## scandium indium nitride (ScIn$_2$N$_3$) [Imm2]
DFT-PBEsol results
unit cell volume (12 atoms): 179.7 Å³

## Mg3Zn5S8 [Pm]
DFT (r2SCAN) results
unit cell volume: 330.6 Å³
number of formula units Z: 1

## MgSnZn2O4 [P1]
PBE+D3 results
unit cell volume (8 atoms): 108.6 Å³

## Cu$_2$FN [P-4m2]
DFT-PBEsol results
unit cell volume: 45.83 Å³
number of atoms in the cell: 4

## La$_3$Co$_2$Ga$_2$ intermetallic [Immm]
DFT (r2SCAN) results
unit cell volume (Z = 2): 337.1 Å³

## yttrium gallium phosphide (Y$_2$GaP) [Cmcm]
DFT (r2SCAN) results
unit cell volume: 377.3 Å³
number of formula units Z: 4

## ordered Sn$_{0.125}$Ge$_{0.875}$ [P-43m]
hybrid DFT (HSE06) results
unit cell volume: 195.0 Å³
number of atoms in the cell: 8

## Br$_2$Cl$_4$Hf$_3$ [P3m1]
rev-vdW-DF2 results
unit cell volume: 199.3 Å³
number of atoms in the cell: 9

## Ga$_2$GeMgN$_4$ [I-4]
DFT (r2SCAN) results
unit cell volume (16 atoms): 184.2 Å³

## ZnIr2Te4 [Fd-3m]
DFT-PBEsol results
unit cell volume: 1398 Å³
number of atoms in the cell: 56

## niobium tin telluride (NbSn$_2$Te$_6$) [C2/m]
rVV10 results
unit cell volume: 588.4 Å³
number of formula units Z: 2

## W3Se5S5 [P21]
r2SCAN+rVV10 results
unit cell volume (78 atoms): 1773 Å³
volume per atom: 22.73 Å³

## copper thiochromite [P2/m]
SevenNet-0 (machine-learned potential) results
unit cell volume (7 atoms): 118.4 Å³

## Cs2PSe5 [P-1]
r2SCAN+rVV10 results
unit cell volume (Z = 2): 553.9 Å³

## h-Al$_2$Ti
MACE-MPA-0 (machine-learned potential) results
unit cell volume: 189.1 Å³
number of atoms in the cell: 12

## lead tin selenide (PbSnSe$_2$) [Amm2]
vdW-DF3-opt2 results
unit cell volume: 219.9 Å³
number of atoms in the cell: 8
volume per atom: 27.49 Å³